| Compound | Space group | Case | Method | Result |
|---|---|---|---|---|
| CuAgSe4O10 | P-1 | - | PBEsol+U | highest spin magnetic moment among all atomic sites 0.579 μB |
| IrCs2Br4Cl2 | I4/mmm | - | hybrid DFT (HSE06) | computed smallest direct band-gap energy E_g,dir 1.12 eV |
| Ga2S3 | Imm2 | Mg at the Ga position | r2SCAN with HSE06 band edges | photoluminescence linewidth at room temperature for recombination of a conduction-band electron with the defect in charge state 0 0.42 eV |
| RbPSe3 | P3121 | - | r2SCAN+rVV10 | computed band-gap energy 1.4 eV |